First-principles data

Compound  Symmetry  System  Functional  Remark  Formation energy for EF in the middle of the band gap [eV]
Na2Cu2ZrS4  C2/m  H(i) defect, growth conditions giving the lowest defect formation energy  r²SCAN with HSE06 band edges  -  1.36
ordered LiTa0.25Nb0.75O3  R3  H(i) defect, growth conditions giving the lowest defect formation energy  r²SCAN with HSE06 band edges  -  -0.10
ordered In0.25Ga0.75N  P-43m  N(In) defect, at the chemical potentials of the host's decomposition phases  r²SCAN with HSE06 band edges  further charges may be stable  6.40
BaAg2S2  P-3m1  Cl on S's site, in the growth that favours it most  r²SCAN with HSE06 band edges  -  0.84
BaSnS3  Pnma  Sb on Sn's site, in the growth that favours it most  r²SCAN+rVV10 with HSE06 band edges  -  0.28
Dy3CuGeSe7  P63  Mg(Dy) defect, growth conditions giving the lowest defect formation energy  r²SCAN with HSE06 band edges  further charges may be stable  0.74
Ba2MgGa2P4  C2/m  H(i) defect, growth conditions giving the lowest defect formation energy  r²SCAN with HSE06 band edges  further charges may be stable  0.80
CuAlS2  P-4m2  S(i) defect, growth conditions giving the lowest defect formation energy  r²SCAN with HSE06 band edges  further charges may be stable  2.56
Ruddlesden-Popper SrLa2Al2O7  -  F(O) defect, Wyckoff position 2b at (0, 0, 0.5), most favourable chemical potential limit for the defect  r²SCAN with HSE06 band edges  further charges may be stable  -1.09
KBePO4  Pna21  Cl on O's site, site 4a at 0.25 0.04 0.23, in the growth that favours it most  r²SCAN with HSE06 band edges  further charges may be stable  2.34
ordered Mg0.5Zn0.5Se0.5S0.5  P3m1  F(S) defect, growth conditions giving the lowest defect formation energy  r²SCAN with HSE06 band edges  -  1.03
BiAl2Se4  P4/nnc  P(Se) defect, growth conditions giving the lowest defect formation energy  r²SCAN+rVV10 with HSE06 band edges  further charges may be stable  0.78
Ag6SiO4(SeO4)  I41/amd  Al(Si) defect, at the chemical potentials of the host's decomposition phases  r²SCAN with HSE06 band edges  -  1.29
NdCuS2  P21/c  Cl on S's site, site 4e at 0.09 0.73 0.5, in the growth that favours it most  r²SCAN with HSE06 band edges  -  0.80
C2H10As2N2O4  C2/c  S(O) defect, 8f site at (0.2, 0.1, 0.2), in equilibrium with the host's decomposition products  r²SCAN+rVV10 with HSE06 band edges  further charges may be stable  0.34
BaMg2P2  P-3m1  Ba(Mg) defect, growth conditions giving the lowest defect formation energy  r²SCAN+rVV10 with HSE06 band edges  -  1.79
CuAu-type CuInS2  -  Cu(i) defect, growth conditions giving the lowest defect formation energy  r²SCAN with HSE06 band edges  -  1.11
Mg2ZnP2  P3m1  Al(Mg) defect, 1a (0, 0, 0), allowed μi giving the lowest defect ΔHf  r²SCAN with HSE06 band edges  -  0.17
InTe  R-3m  Se(Te) defect, growth conditions giving the lowest defect formation energy  r²SCAN+rVV10 with HSE06 band edges  -  0.09
CsAs2Se3  Pnma  N on Se's site, site 8d at 0.12 0.51 0.34, in the growth that favours it most  r²SCAN+rVV10 with HSE06 band edges  -  2.29
NaCaSiO3(OH)  P21  V(Na) defect, growth conditions giving the lowest defect formation energy  r²SCAN with HSE06 band edges  further charges may be stable  0.21
Zn2WO4  C2/c  O(i) defect, growth conditions giving the lowest defect formation energy  r²SCAN with HSE06 band edges  further charges may be stable  0.27
IrSbS  Pbca  Ir vacancy, in the growth that favours it most  r²SCAN with HSE06 band edges  -  1.98
K3AlAs2  P-1  interstitial As, in the growth that favours it most  r²SCAN+rVV10 with HSE06 band edges  further charges may be stable  0.36
CuAu-I-type GaSb0.5As0.5  -  Sb(Ga) defect, growth conditions giving the lowest defect formation energy  r²SCAN+rVV10 with HSE06 band edges  further charges may be stable  1.55
Ba3Y2O6  I4/mmm  Mg(Y) defect, growth conditions giving the lowest defect formation energy  r²SCAN with HSE06 band edges  -  -0.14
huntite CaMg3(CO3)4  -  Mg(Ca) defect, growth conditions giving the lowest defect formation energy  r²SCAN with HSE06 band edges  further charges may be stable  0.74
triclinic CaSi2O5  -  V(Ca) defect, Wyckoff 2i, x = 0.32, y = 0.96, z = 0.32, growth conditions giving the defect its lowest formation energy  r²SCAN with HSE06 band edges  -  0.25
Ag3NbSe2S2  Cmm2  H(i) defect, growth conditions giving the lowest defect formation energy  r²SCAN+rVV10 with HSE06 band edges  -  2.11
wurtzite ZnSe  P63mc  Cu(Zn) defect, growth conditions giving the lowest defect formation energy  r²SCAN with HSE06 band edges  further charges may be stable  0.13
MgSiP2  Pna21  Li(Mg) defect, growth conditions giving the lowest defect formation energy  r²SCAN with HSE06 band edges  further charges may be stable  0.41
Ta2O3(TeO3)2  P21/c  H(i) defect, growth conditions giving the lowest defect formation energy  r²SCAN with HSE06 band edges  further charges may be stable  0.04